{"formula": "monoclinic ZrO2", "sg": "P21/c, No. 14", "case": "cerium substituting for zirconium", "xc": "r²SCAN with HSE06 band edges", "remark": "further charges may be stable", "emission FWHM at room temperature for hole capture in charge state -1 [eV]": 0.63}
{"formula": "orthorhombic Ba2YGaTe5", "sg": "Cmc21, No. 36", "case": "iron substituting for gallium", "xc": "r²SCAN+rVV10 with HSE06 band edges", "emission FWHM at room temperature for hole capture in charge state -1 [eV]": 0.26}
{"formula": "Mg2GaPN4", "sg": "Pmn21", "case": "Co on Mg's site", "xc": "r²SCAN with HSE06 band edges", "PL FWHM (300 K, electron capture, initial charge +1) [eV]": 0.51}
{"formula": "yavapaiite-type BaGe(PO4)2", "sg": "C2/m, No. 12", "case": "chlorine substituting for oxygen, on the 4i (0.32, 0, 0.88) site", "xc": "r²SCAN with HSE06 band edges", "emission FWHM at room temperature for hole capture in charge state -1 [eV]": 0.84}
{"formula": "tetragonal ordered MgSn0.5Si0.5P2", "sg": "I-4, No. 82", "case": "vacant magnesium site, Wyckoff 2c, x = 0, y = 0.5, z = 0.25", "xc": "r²SCAN with HSE06 band edges", "remark": "further charges may be stable", "PL FWHM (300 K, electron capture, initial charge -1) [eV]": 0.25}
{"formula": "monoclinic CaAgScS3", "sg": "P21/m, No. 11", "case": "iron substituting for scandium", "xc": "r²SCAN with HSE06 band edges", "PL FWHM (300 K, electron capture, initial charge 0) [eV]": 0.36}
{"formula": "ν-SmBO3", "case": "nitrogen substituting for oxygen, on the 2i (0.38, 0.83, 0.8) site", "xc": "r²SCAN with HSE06 band edges", "PL FWHM (300 K, electron capture, initial charge 0) [eV]": 0.76}
{"formula": "hexagonal AcCl3", "sg": "P63/m, No. 176", "case": "lithium interstitial", "xc": "r²SCAN+rVV10 with HSE06 band edges", "remark": "further charges may be stable", "emission FWHM at room temperature for hole capture in charge state 0 [eV]": 0.55}
{"formula": "orthorhombic LaTaO4", "case": "lanthanum interstitial", "xc": "HSE06", "remark": "The perfect crystal gains by a distortion that a defect or a carrier set off in another calculation, so it is probably unstable at 0 K, and these numbers are for the undistorted form", "emission FWHM at room temperature for hole capture in charge state +2 [eV]": 0.64}
{"formula": "cubic Mg4P6N12S", "sg": "I-43m, No. 217", "case": "terbium substituting for magnesium", "xc": "r²SCAN with HSE06 band edges", "emission FWHM at room temperature for hole capture in charge state 0 [eV]": 0.63}
{"formula": "monoclinic TiGeO4", "sg": "P21/c, No. 14", "case": "aluminum substituting for germanium", "xc": "r²SCAN with HSE06 band edges", "PL FWHM (300 K, electron capture, initial charge 0) [eV]": 0.66}
{"formula": "perovskite KMgF3", "sg": "Pm-3m, No. 221", "case": "magnesium interstitial", "xc": "r²SCAN with HSE06 band edges", "remark": "further charges may be stable", "emission FWHM at room temperature for hole capture in charge state +1 [eV]": 0.78}
{"formula": "rhombohedral MgAl2TiO6", "sg": "R3, No. 146", "case": "aluminum-on-titanium antisite", "xc": "r²SCAN with HSE06 band edges", "PL FWHM (300 K, electron capture, initial charge 0) [eV]": 0.77}
{"formula": "BaCaMgAsP", "sg": "Cmc21", "case": "C on P's site", "xc": "r²SCAN+rVV10 with HSE06 band edges", "PL FWHM (300 K, electron capture, initial charge 0) [eV]": 0.32}
{"formula": "normal spinel Mg2TiO4", "sg": "Fd-3m, No. 227", "case": "chlorine substituting for oxygen", "xc": "r²SCAN with HSE06 band edges", "remark": "further charges may be stable", "emission FWHM at room temperature for hole capture in charge state 0 [eV]": 0.67}
{"formula": "cubic double perovskite Ba2MgWO6", "case": "aluminum substituting for magnesium", "xc": "r²SCAN with HSE06 band edges", "remark": "further charges may be stable", "emission FWHM at room temperature for hole capture in charge state 0 [eV]": 0.65}